Calculated properties

We ran r2SCAN's bands with HSE06's correction to the gap (with spin-orbit coupling) on tetragonal Zn₂SnO₄ (#91) (temperature: 600, carriers: holes, doping: 19) and found that its theoretical Eg (with SOC) is 3.30 eV.

When a silver(111)/BaCu₂O₂(100) junction is calculated with r2SCAN+rVV10, the smallest cross-interface atomic separation is 2.47 Å and the interfacial dipole shift is 1.43 eV.

When tetragonal TiNb₃Mn₄ (#123) is calculated with r²SCAN, the number of electrons in occupied 3d states per Ti atom is 2.9, the centre of gravity of the occupied Ti 3d states with respect to the Fermi energy is -1.60 eV, the number of electrons in occupied 4d states per Nb atom is 4.3, the centre of gravity of the occupied Nb 4d states with respect to the Fermi energy is -2.53 eV, the number of electrons in occupied 3d states per Mn atom is 6.0 and the centre of gravity of the occupied Mn 3d states with respect to the Fermi energy is -1.51 eV.

When tetragonal Sc₃Zr₂Ag (#123) is calculated with r²SCAN, the energy width ΔE of the hyperbolic window is 0.00 eV and the mean imaginary part of the interband dielectric function from 800 to 2500 nm is 42.

We ran r2SCAN + spin-orbit coupling on rhombohedral Bi₂Sn₃Te₂S₄ (#166) (remark: The undoped crystal's own electrons and holes change the coefficient by 10 μV/K or more up to 10¹⁹ per cm³ at 300 K, up to 10²⁰ at 600 K and up to 10²⁰ at 900 K, and the second set's often at heavier doping and lower temperature too. Those values hang on the gap, and on giving electrons and holes the same relaxation time. r2SCAN usually makes a gap too narrow. HSE06 gives these bands a gap of 0.12 eV) and found that its σ/τ (undoped, 300 K) is 0.81 ×10¹⁸ per Ω m s, its σ/τ (undoped, 600 K) is 2.9 ×10¹⁸ per Ω m s and its σ/τ (undoped, 900 K) is 5.5 ×10¹⁸ per Ω m s.

We ran r²SCAN on hexagonal Sc₃Ru₃Ge₂As (#189) and found that its volume is 16.2 A^3/atom.

When trigonal Hf₃PtSe₈ (#164) (-1.6% biaxial strain in the (0001) plane) is calculated with LDA (remark: doubtful: the gap is so narrow that the bands may be crossed or inverted), the theoretical band gap is 0.13 eV.

We ran SevenNet-0 (machine-learned potential) on Cu6SiO8 (F-43m) and found that its E_form is -0.61 eV/atom.

When Pd4ZnIn3 (P4/mmm) is calculated with r²SCAN, the C11 is 158 GPa, the C12 is 128 GPa, the C13 is 132 GPa, the C33 is 157 GPa, the C44 is 61.6 GPa and the C66 is 61.5 GPa.

We ran r²SCAN on cubic ordered Hf₀.₅Ti₀.₅Ni₂ (#216) and found that its rigidity modulus is 82.3 GPa, its E is 217 GPa, its lateral contraction ratio ν is 0.32, its calculated density is 9.93 g/cm3 and its K is 197 GPa.

When hexagonal Y₆RhSn₂ (#189) is calculated with r²SCAN, the theoretical band gap is 0.00 eV.

When AgSn2 (I4/mmm) is calculated with r²SCAN, the ratio of absorption cross-section to particle volume for a small sphere suspended in water at wavelengths of 400 to 700 nm is 7.5 μm²/μm³ and the ratio of absorption cross-section to particle volume for a small sphere suspended in water at wavelengths of 700 to 1350 nm is 2.1 μm²/μm³.